When AuGaAl (space group P4/nmm) is calculated with DFT (r2SCAN), the energy above hull is 0.0 meV/atom, the cohesive energy is 3.64 eV/atom, the states at Fermi level is 0.31 per eV per atom, the unenhanced Sommerfeld coefficient is 2.19 mJ/(mol K²), the density is 8.84 g/cm³ and the formation energy with spin-orbit coupling is -0.393 eV/atom.